Simulation summary

Calculations on rhombohedral NaBiSe2 (space group R-3m) with ensemble Monte Carlo (on r2SCAN's valleys corrected by HSE06) yield a peak electron drift velocity of 1.29 10⁷ cm/s, an electric field to reach 90% of the maximum electron drift velocity of 49 kV/cm, a Monte Carlo electron mobility along the field of 300 cm2/V·s, an average energy per electron in an electric field of 100 kV/cm of 0.511 eV, an electron ⟨v⟩ over the first 50 nm travelled at F = 100 kV/cm of 1.73 10⁷ cm/s and an electron drift velocity v_d at E = 100 kV/cm of 1.17 10⁷ cm/s.
With ensemble Monte Carlo (on r2SCAN's valleys corrected by HSE06), we obtain for trigonal HgCd2SeS2 (space group P3m1) (bands: hse06, direction: fastest, kelvin: 300, field: 100, length: 50) a peak electron drift velocity of 2.17 10⁷ cm/s, an electric field to reach 90% of the maximum electron drift velocity of 19 kV/cm, an electron ⟨v⟩ over the first 50 nm travelled at F = 100 kV/cm of 4.11 10⁷ cm/s and a Monte Carlo electron mobility along the field of 1300 cm2/V·s.
Calculations on monoclinic BeSiSe3 (space group Cm) (bands: hse06, direction: fastest, kelvin: 300, field: 100, length: 50) with ensemble Monte Carlo (on r2SCAN's valleys corrected by HSE06) (remark: with couplings borrowed from higher states, still rising where the simulation ends) yield a peak electron drift velocity of 2.08 10⁷ cm/s.
With Monte Carlo on r2SCAN's valleys, we obtain for rhombohedral BeAlAsTe (space group R3m) (bands: r2scan, direction: fastest, kelvin: 300, field: 100, length: 50) a peak electron drift velocity of 1.13 10⁷ cm/s, an electric field to reach 90% of the maximum electron drift velocity of 85 kV/cm, a percentage fall in electron velocity from its maximum on doubling the field of 10 %, an electron drift velocity v_d at E = 100 kV/cm of 1.07 10⁷ cm/s, an average energy per electron in an electric field of 100 kV/cm of 0.108 eV and an electron ⟨v⟩ over the first 50 nm travelled at F = 100 kV/cm of 1.07 10⁷ cm/s.
With ensemble Monte Carlo (on r2SCAN's valleys corrected by HSE06, with an input set by hand), we obtain for orthorhombic AuAlTe2 (space group Ibam) (bands: hse06, direction: fastest, kelvin: 300, field: 100, length: 50, screening: 0.00405) (remark: with an input chosen by hand) a peak electron drift velocity of 0.76 10⁷ cm/s, an electric field to reach 90% of the maximum electron drift velocity of 5.4 kV/cm, a field strength at which the electron drift velocity v_d peaks of 8.9 kV/cm, a percentage fall in electron velocity from its maximum on doubling the field of 23 %, an electron drift velocity v_d at E = 100 kV/cm of 0.26 10⁷ cm/s and an average energy per electron in an electric field of 100 kV/cm of 0.601 eV.